First-principles data

Formula & Space group & Method & Remark & Alloy formation enthalpy from the P1 parent compounds In2TeS5 and Ga2TeS5 [meV/atom] \\
\hline
InGaTeS5 & No. 1 & BLYP & doubtful: it includes the strain energy of another functional's geometry & -4.265 \\